Simulation summary

InGaP2 (Pmn21) | DFT-PBE | cell volume: 188.1 Å³ | number of atoms in the cell: 8 | volume per atom: 23.52 Å³
WCo2Ni (I4/mmm) | DFT-r2SCAN | cell volume (Z = 2): 91.29 Å³ | volume per atom: 11.41 Å³
ZrPtGe2 (Pmn2_1) | DFT-r2SCAN | cell volume: 143.8 Å³ | number of formula units Z: 2
sulvanite-type copper tantalum telluride | DFT-PBEsol | cell volume (Z = 1): 201.5 Å³
Ag2Sb2SeS5 (Cm) | DFT-PBEsol | cell volume: 480.2 Å³ | number of formula units Z: 2 | volume per atom: 24.01 Å³
RhF3 (rhodium(III) fluoride) (R-3c) | DFT-r2SCAN | cell volume (hexagonal axes, Z = 6): 280.8 Å³ | volume per atom: 11.70 Å³
BaZrGeO5 (C2/c) | DFT-r2SCAN | cell volume: 481.8 Å³ | number of formula units Z: 4
LuCoF6 (R-3) | PET-OMat-S (machine-learned potential) | cell volume (hexagonal axes, Z = 3): 377.6 Å³
RbTa3Te3 (P2_1/m) | r²SCAN+rVV10 | cell volume (14 atoms): 406.0 Å³
BaGeO2 (Cmcm) | DFT-HSE06 | cell volume (16 atoms): 321.8 Å³ | volume per atom: 20.11 Å³
Mn6O (P-31m) | DFT-PBEsol | cell volume (7 atoms): 68.68 Å³
Ba2BO3Cl (P-3m1) | HISS+SOC | cell volume: 277.3 Å³ | number of formula units Z: 2
LiCa2Al (Fm-3m) | DFT-r2SCAN | cell volume: 441.0 Å³ | number of formula units Z: 4 | volume per atom: 27.56 Å³
ordered Sc0.5Al0.5N (P3m1) | RPBE | cell volume: 51.06 Å³ | number of atoms in the cell: 4 | volume per atom: 12.76 Å³
CsKLiBiO3 (P21/m) | DFT-r2SCAN | cell volume (14 atoms): 297.6 Å³
TiZr3N4 (P4/mmm) | DFT-r2SCAN | cell volume: 92.13 Å³ | number of formula units Z: 1 | volume per atom: 11.52 Å³
Cd3Zn7Al4Se15 (P1) | DFT-r2SCAN | cell volume: 714.6 Å³ | number of atoms in the cell: 29 | volume per atom: 24.64 Å³
LaIr2GeSi (I4mm) | PET-OMat-S (machine-learned potential) | cell volume: 183.6 Å³ | number of formula units Z: 2
TaMoW2Co8 (P3m1) | BEEF-vdW | cell volume (Z = 1): 146.7 Å³
CaFeSb2O6 (R3) | DFT-HSE06 (remark: doubtful: the cell isn't fully relaxed) | cell volume (hexagonal axes, 30 atoms): 415.0 Å³
Mg3CAs (Pm-3m) | DFT-r2SCAN | cell volume (5 atoms): 81.25 Å³
Ag4PdNiSn2 (Pm) | DFT-PBEsol | cell volume (Z = 1): 133.3 Å³
TlGaF4 (C2/c) | r²SCAN+rVV10 | cell volume: 337.7 Å³ | number of atoms in the cell: 24
Pt2AuGa (P4/mmm) | DFT-r2SCAN | cell volume (4 atoms): 61.88 Å³ | volume per atom: 15.47 Å³
RbLa2PaO6 (P-3m1) | DFT-r2SCAN | cell volume (Z = 1): 165.8 Å³
GaAlN2 (P3m1) | MACE-MPA-0 (machine-learned potential) | cell volume: 134.3 Å³ | number of formula units Z: 3
SrGe2 (strontium digermanide) (R-3m) | DFT-r2SCAN | cell volume (hexagonal axes, 18 atoms): 467.6 Å³
cotunnite (plumbous chloride) | r²SCAN+rVV10 | cell volume (Z = 4): 309.5 Å³ | volume per atom: 25.79 Å³
K2LiBiI6 (Fm-3m) | PET-OMAD-S (machine-learned potential) | cell volume (Z = 4): 1644 Å³
MgTa4InC2 (P-6m2) | DFT-PBEsol | cell volume: 123.0 Å³ | number of formula units Z: 1
GeO2 (germanium(IV) oxide) (I-4m2) | DFT-PBE | cell volume: 426.4 Å³ | number of atoms in the cell: 24
SiBiSe3 (R-3) | PET-OMAD-S+D3(BJ) (machine-learned potential) | cell volume (hexagonal axes, 30 atoms): 743.5 Å³